First-principles data

compound	symmetry	case	theory	result
GeAsSe	C2/m	600 K	r2SCAN+rVV10	cubic forces at classical thermal displacements percent of harmonic 23; four phonon percent of heat carrying phonons scattering 24; tunnelling percent of conductivity 2
Ba₃TiS₅	I4/mcm	300 K	r2SCAN+rVV10	cubic forces at classical thermal displacements percent of harmonic 18; four phonon percent of heat carrying phonons scattering 18; tunnelling percent of conductivity 27
gallium arsenate (GaAsO₄)	C222₁	600 K	r2SCAN	cubic forces at classical thermal displacements percent of harmonic 21
yttrium oxytelluride (Y₂O₂Te)	Fddd	600 K	r2SCAN	cubic forces at classical thermal displacements percent of harmonic 21; four phonon percent of heat carrying phonons scattering 11; tunnelling percent of conductivity 14